Calculated properties

triclinic Cd4SSe2Te3Zn2 (space group P1, #1) by r2SCAN meta-GGA → lowest optical phonon frequency at Γ (imaginary shown as negative) 35.59 1/cm
cubic F6In2Pd (space group Fm-3m, #225) by r2SCAN meta-GGA → lowest optical phonon frequency at Γ (imaginary shown as negative) 21.88 1/cm, signed birefringence (nε − nω) 0.000
tetragonal Ag2PbS4Zn (space group I-4, #82), -1.5% biaxial strain in the (001) plane, other dimensions held by PET-OMat-S (machine-learned potential) → lowest optical phonon frequency at Γ (imaginary shown as negative) 28.18 1/cm
monoclinic C2H6Zn (space group P21/c, #14), at 2 GPa by rVV10 → lowest optical phonon frequency at Γ (imaginary shown as negative) 66.97 1/cm
rhombohedral ordered Ga0.5Al1.5PBi (space group R3m, #160), +1.5% biaxial strain in the (0001) plane, other dimensions held by MACE-MPA-0 (machine-learned potential) → lowest optical phonon frequency at Γ (imaginary shown as negative) 35.00 1/cm
monoclinic ordered AuIn0.5Al0.5SSe (space group C2, #5) by r2SCAN meta-GGA → lowest optical phonon frequency at Γ (imaginary shown as negative) 23.88 1/cm, average ε∞ 6.842, static refractive index n(0) averaged over directions 2.616
ZrTiSnS6 (space group P3m1), +2% uniaxial strain along [11-20], other dimensions held by PET-OMAD-S+D3(BJ) (machine-learned potential) → lowest optical phonon frequency at Γ (imaginary shown as negative) 32.42 1/cm
WGaAl2 (space group I4/mmm) by DFT (PBEsol) → lowest optical phonon frequency at Γ (imaginary shown as negative) 133.3 1/cm
cubic Hf4O (space group Pm-3m, #221) by DFT (PBEsol) → lowest optical phonon frequency at Γ (imaginary shown as negative) 116.4 1/cm
orthorhombic PdV (space group Pmma, #51), +1.5% uniaxial strain along [100], other dimensions held by MEAM (force field) → lowest optical phonon frequency at Γ (imaginary shown as negative) 106.4 1/cm
monoclinic AlO7ScSi2 (space group C2, #5) by DFT (PBEsol) → lowest optical phonon frequency at Γ (imaginary shown as negative) 119.3 1/cm, average ε∞ 3.421, static refractive index n(0) averaged over directions 1.850
perovskite O3RuY, +2.4% biaxial strain in the (010) plane, other dimensions held by DFT (PBEsol) → lowest optical phonon frequency at Γ (imaginary shown as negative) 74.91 1/cm
rhombohedral ordered Cd0.2Zn0.8Se0.8Te0.2 (space group R3m, #160), +0.8% biaxial strain in the (11-20) plane by SevenNet-l3i5 (machine-learned potential) → lowest optical phonon frequency at Γ (imaginary shown as negative) 24.64 1/cm
rhombohedral zinc selenide (space group R3m, #160) by r2SCAN meta-GGA → lowest optical phonon frequency at Γ (imaginary shown as negative) 33.34 1/cm
tetragonal Al3CaFe2 (space group P4/mmm, #123), on the lattice of CaRu2Al3 by r2SCAN meta-GGA (remark: doubtful) → lowest optical phonon frequency at Γ (imaginary shown as negative) 82.28 1/cm
cubic ordered Nb0.75Ta0.25 (space group Fm-3m, #225) by PET-MAD-S 1.6 (machine-learned potential) → lowest optical phonon frequency at Γ (imaginary shown as negative) 111.2 1/cm
La2PSe (space group R-3m) by DFT (PBEsol) → lowest optical phonon frequency at Γ (imaginary shown as negative) 105.4 1/cm, basal-plane ρe-ph at 300 K 18.12 μΩ·cm, phonon resistivity ρph parallel to c at T = 300 K 20.27 μΩ·cm, electron-phonon mass enhancement parameter λ 0.240, electron mean free path λ (300 K) 10.51 nm
C54 titanium digermanide (space group Fddd, #70), -0.5% biaxial strain in the (001) plane by HSE03 → lowest optical phonon frequency at Γ (imaginary shown as negative) 96.95 1/cm
monoclinic cadmium orthogermanate (space group C2/m, #12) by r2SCAN meta-GGA → lowest optical phonon frequency at Γ (imaginary shown as negative) 74.50 1/cm
tetragonal Cd4Co (space group I4/m, #87) by DFT (PBEsol) → lowest optical phonon frequency at Γ (imaginary shown as negative) 57.91 1/cm
Cs2La2SSe3 (space group P3m1), +1.5% biaxial strain in the (0001) plane by r2SCAN meta-GGA → lowest optical phonon frequency at Γ (imaginary shown as negative) 30.96 1/cm, average ε∞ 4.663, static refractive index n(0) averaged over directions 2.159, signed birefringence (nε − nω) -0.196
Hf2S3Te (space group P3m1) by vdW-DF-C09 → lowest optical phonon frequency at Γ (imaginary shown as negative) 29.40 1/cm
chalcopyrite copper indium diselenide (space group I-42d, #122) by DFT (PBEsol) → lowest optical phonon frequency at Γ (imaginary shown as negative) 56.34 1/cm, directionally averaged lattice thermal conductivity κL at 300 K 7.608 W/(m·K), phonon thermal conductivity perpendicular to the c-axis at 300 K 7.616 W/(m·K), κl,avg (300 K, no isotope scattering) 7.671 W/(m·K) [expt.: thermal conductivity 0.086 W/(cm K), or 8.6 W/(m K) (273 K), thermal conductivity 0.086 W/(cm K) (chalcopyrite)]
cubic HfNiPtZn (space group F-43m, #216) by HSE06 hybrid DFT → lowest optical phonon frequency at Γ (imaginary shown as negative) 101.3 1/cm